Computed values

formula	space group	theory	result
tetragonal Ba₂O₄Rh	I4/mmm	PBEsol+DMFT at 600 K	magnetic ions' share of the states at the poorer edge of the gap by DMFT, taken as 0 if there is no gap or a wide band sets it 0.00 %; electronic heat capacity coefficient by DMFT 19.67 mJ/(mol K²)
LiCa3Al6O12	P63mc	r2SCAN, quasi-harmonic to first order, at constant pressure, with the electrons' part, if any	heat capacity at constant pressure at 300 K by r2SCAN 383 J/(mol K)
hexagonal Al₃Ca₃PtSn₂	P6̄2m	r2SCAN meta-GGA	energy above hull 82 meV/atom; cohesive energy 3.98 eV/atom; states at Fermi level 0.30 per eV per atom; unenhanced Sommerfeld coefficient 6.39 mJ/(mol K²); density 5.20 g/cm³; formation energy with spin-orbit coupling -0.730 eV/atom
orthorhombic La₂PdPt₂Sn₃Yb	Amm2	r2SCAN meta-GGA	energy above hull 5 meV/atom; cohesive energy 4.98 eV/atom; states at Fermi level 0.69 per eV per atom; unenhanced Sommerfeld coefficient 14.58 mJ/(mol K²); density 10.37 g/cm³; formation energy with spin-orbit coupling -1.062 eV/atom